Computed values

Crystal & Space group & Theory & Remark & Result \\
\hline
TaV2MoS6 & R3 & GGA-PBE & not the ground state & volume of the conventional unit cell (hexagonal axes) 510.7 Å³; number of atoms in the cell 30; volume per atom 17.02 Å³ \\
GaBAs2 & P-4m2 & GGA-PBE & - & volume of the conventional unit cell 74.47 Å³; number of atoms in the cell 4 \\
AgPtFeF6 & P-31c & PBE+U & - & volume of the conventional unit cell 255.2 Å³; number of formula units Z 2 \\
Mo3CrC3 & Pmn2_1 & r²SCAN & - & volume of the conventional unit cell 149.7 Å³; number of atoms in the cell 14 \\
magnesium germanium diphosphide & R3m & GGA-PBEsol & - & volume of the conventional unit cell (hexagonal axes, Z = 3) 268.5 Å³ \\
zinc-blende beryllium monosulfide & F-43m & r2SCAN0 & - & volume of the conventional unit cell (Z = 4) 114.6 Å³ \\
LuIn2GaO6 & R3 & LDA & - & volume of the conventional unit cell (hexagonal axes, 30 atoms) 351.3 Å³ \\
W3Ni & Pm-3m & MACE-MPA-0 (machine-learned potential) & - & volume of the conventional unit cell 58.44 Å³; number of atoms in the cell 4; volume per atom 14.61 Å³ \\
Na2Sr2NCl3 & R-3m & PBE0 & - & volume of the conventional unit cell (hexagonal axes, 24 atoms) 542.6 Å³; volume per atom 22.61 Å³ \\
KCaSCl & Pnma & r²SCAN & - & volume of the conventional unit cell (16 atoms) 459.2 Å³ \\
CaMgMn2O4 & Pmmn & r²SCAN & - & volume of the conventional unit cell 207.7 Å³; number of formula units Z 2 \\
Nb5Se4 & I4/m & r²SCAN & - & volume of the conventional unit cell (Z = 2) 340.4 Å³; volume per atom 18.91 Å³ \\